Simulation summary

Within r2SCAN+rVV10, triclinic Bi2In3Mg4 (space group P-1, triclinic) is found to have a Bi 6p orbital occupancy per atom of 3.9 and an occupied Bi 6p band center relative to the Fermi level of -3.12 eV.